Computed values

According to r²SCAN+rVV10, LuMg (110) on Te (10-10) (remark: this method failed a lab check: work of separation) has a work of separation of 2.47 J/m². At the r²SCAN+rVV10 level, Pm-3m NiAl(110) on Fm-3m Au(111), fit 3 shows a work of separation of 2.93 J/m², a shortest distance across of 2.54 Å and a contact potential of -0.235 eV. According to r²SCAN+rVV10, Cu3Al (100) on Au (111) has a work of separation of 2.70 J/m², a shortest distance across of 2.52 Å and a contact potential of -0.345 eV. According to r²SCAN+rVV10, Ca2SiO4 (010) on hexagonal GaN (11-20) has a work of separation of 1.32 J/m², a shortest distance across of 1.85 Å and an interface dipole of -1.22 eV. At the r²SCAN+rVV10 level, Sr2NBr (10-14) on Sr2NI (10-14) shows a work of separation of 1.01 J/m², a shortest distance across of 2.61 Å and an interface dipole of -0.353 eV. At the r²SCAN+rVV10 level, YH2 (111) on Au (111) shows a work of separation of 2.28 J/m², a shortest distance across of 2.37 Å and a contact potential of -2.34 eV. At the r²SCAN+rVV10 level, a Fe (110)/graphite-structured C (0001) stack (remark: this method failed its lab check) shows a work of separation of 0.74 J/m², a work of adhesion (at most twice the metal's surface energy) of 0.74 J/m² and a contact angle of 138 degrees. Experimentally, Fe on C (graphite) has a work of adhesion of 3.34 J/m² (1823 K, liquid metal, contact angle). According to r²SCAN+rVV10, P2/c ZnWO4(110) on P2/c ScNbO4(110), fit 4 has a work of separation of 2.47 J/m², a shortest distance across of 1.92 Å and an interface dipole of 1.32 eV. According to r²SCAN+rVV10, Li (110) on VTc (110) has a work of separation of 2.26 J/m², a shortest distance across of 2.77 Å and a contact potential of -1.58 eV. At the r²SCAN+rVV10 level, fcc Co (111) on BaGeF6 (11-20) (remark: this method failed a lab check: work of separation) shows a work of separation of 0.40 J/m². At the r²SCAN+rVV10 level, YPt2 (110) on bcc W (110) shows a work of separation of 4.24 J/m², a shortest distance across of 2.48 Å and a contact potential of -0.626 eV. At the r²SCAN+rVV10 level, NiGe (001) on KAs (001) (remark: this method failed a lab check: work of separation) shows a work of separation of 0.76 J/m². According to r²SCAN+rVV10, PrMg2 (100) on RuO2 (110) has a work of separation of 4.05 J/m², a shortest distance across of 1.94 Å and a contact potential of -2.42 eV. According to r²SCAN+rVV10, Y2GeO5 (20-1) on AgAlO2 (11-20) has a work of separation of 1.36 J/m², a shortest distance across of 1.76 Å and an interface dipole of -0.04 eV. According to r²SCAN+rVV10, Pm-3m PbTiO3(110) on F-43m GaN(110) has a work of separation of 1.59 J/m², a shortest distance across of 1.82 Å and an interface dipole of -1.25 eV. According to r²SCAN+rVV10, Sr3BiN (100) on BaCO3 (101) has a work of separation of 0.80 J/m², a shortest distance across of 2.61 Å and an interface dipole of 0.18 eV. At the r²SCAN+rVV10 level, AlB2-type YSi2 (10-10) on CoAsS (010) (remark: this method failed a lab check: work of separation) shows a work of separation of 1.68 J/m². At the r²SCAN+rVV10 level, In(101) on WSi-ended W5Si3(110) (W5Si3 structure) shows a work of separation of 2.39 J/m², a work of adhesion (at most twice the metal's surface energy) of 1.03 J/m², a contact angle of 0 degrees and a spacing of 2.27 Å. At the r²SCAN+rVV10 level, Ti (10-11) on MgS (100), coincidence cell 2 (remark: this method failed a lab check: work of separation) shows a work of separation of 1.67 J/m². At the r²SCAN+rVV10 level, LaPt2 (111) on Nd (0001) shows a work of separation of 2.78 J/m², a shortest distance across of 2.78 Å and a contact potential of 0.514 eV. At the r²SCAN+rVV10 level, a Mo (110)/Mo2N (100) stack shows a work of separation of 4.50 J/m², a work of adhesion (at most twice the metal's surface energy) of 4.50 J/m², a contact angle of 70.5 degrees and a spacing of 2.22 Å. At the r²SCAN+rVV10 level, Gd2BiO2 (001) on ZrSe2 (0001) (remark: this method failed a lab check: work of separation) shows a work of separation of 2.25 J/m². At the r²SCAN+rVV10 level, P63/mmc NbSe2(0001) on P63/mmc Ti2AlN(0001) shows a work of separation of 2.98 J/m², a shortest distance across of 2.43 Å and a contact potential of 0.878 eV. At the r²SCAN+rVV10 level, NiAl (110) on Zr5Si3 (10-10) shows a work of separation of 3.31 J/m², a shortest distance across of 2.63 Å and a contact potential of 1.25 eV.